With HSE06, we obtain for Fe11Ga13O32 (P-1) a computed energy band gap of 1.04 eV.
Calculations on PuAsTe (P4/nmm, #129) with WC yield a computed energy band gap of 0.00 eV.